DFT results

Q: What does r2SCAN+U give for Sr2CoWO6 (C2/m)?
A: The average Bader charge of Sr is 1.64 e, the average Bader charge of Co is 1.45 e, the average Bader charge of W is 3.16 e and the average Bader charge of O is -1.32 e.

Task: estimate the r2SCAN meta-GGA result for HfNiGa (P6̄2c).
Answer: average Bader charge of Hf 1.60 e, average Bader charge of Ni -1.23 e and average Bader charge of Ga -0.37 e

Q: What does r2SCAN+rVV10 give for NaTlAg2Te2 (P-3m1)?
A: The average Bader charge of Na is 0.85 e, the average Bader charge of Tl is 0.45 e, the average Bader charge of Ag is 0.04 e and the average Bader charge of Te is -0.69 e.

Task: estimate the r2SCAN+rVV10 result for C12H12CuN10O2 (P21/c).
Answer: average Bader charge of Cu 1.19 e, average Bader charge of C 0.35 e, average Bader charge of O -1.26 e, average Bader charge of N -0.62 e and average Bader charge of H 0.28 e

Q: What does r2SCAN meta-GGA give for Sr2CaGa4 (Immm)?
A: The average Bader charge of Sr is 1.29 e, the average Bader charge of Ca is 1.41 e and the average Bader charge of Ga is -1.00 e.

Task: estimate the r2SCAN+U result for YVF₇ (P2₁/c).
Answer: average Bader charge of Y 2.45 e, average Bader charge of V 2.48 e and average Bader charge of F -0.70 e

Task: estimate the r2SCAN meta-GGA result for TiMo₂Si₆ (C222).
Answer: average Bader charge of Ti 1.25 e, average Bader charge of Mo 0.22 e and average Bader charge of Si -0.28 e